First-principles data

With DFT-LDA, we obtain for BaAlSiH (space group P3m1, trigonal) a cell volume of 79.57 Å³ and a number of formula units Z of 1.